[HSE06 hybrid DFT] MgCdSe₂ in R3m, missing magnesium atom (remark: further charges may be stable): transition level (2+/0) above Ev = 0.73 eV, transition level (2+/0) below Ec = 1.58 eV, transition level (0/2−) above Ev = 0.91 eV, transition level (0/2−) below Ec = 1.40 eV
[r²SCAN with HSE06 band edges] Zn₄P₆N₁₂S in I4̄3m, interstitial hydrogen atom: transition level (+/−) above Ev = 3.77 eV, transition level (+/−) below Ec = 2.06 eV
[r²SCAN with HSE06 band edges] Ga₇AlP₈ in F4̄3m, gallium self-interstitial (remark: further charges may be stable): donor level (+/0) above Ev = 2.23 eV, donor level (+/0) below Ec = 0.04 eV
[HSE06 hybrid DFT] amorphous Si₄₀N₄₀O₂₀ (at.%), sulfur at the oxygen position, ⟨…⟩ over sites (remark: this method failed its lab check in oxides; a learned potential made the glass; the carrier often lies away from the defect): donor level (+/0) above Ev = 0.31 eV, donor level (+/0) below Ec = 4.38 eV, acceptor level (0/−) above Ev = 4.00 eV, acceptor level (0/−) below Ec = 0.69 eV
[HSE06 hybrid DFT] SrMgP₃O₂N₅ in P2₁/c, sulfur at the nitrogen position, at (0.01, 0.7, 0.8) on a 4e lattice site: transition level (+/−) above Ev = 3.84 eV, transition level (+/−) below Ec = 1.77 eV
[HSE06 hybrid DFT] amorphous In₄₀O₆₀ (at.%), silver at the indium position, ⟨…⟩ over sites (remark: this method failed its lab check; a learned potential made the glass): acceptor level (0/−) above Ev = 1.47 eV, acceptor level (0/−) below Ec = 0.65 eV
[r²SCAN with HSE06 band edges] Ag₂ZnGeSe₄ in I4̄, missing germanium atom (remark: further charges may be stable): double acceptor level (−/2−) above Ev = 1.07 eV, double acceptor level (−/2−) below Ec = 0.19 eV
[HSE06 hybrid DFT] Mg₃HgSe₄ in P4̄3m, interstitial hydrogen atom: transition level (+/−) above Ev = 2.00 eV, transition level (+/−) below Ec = 0.33 eV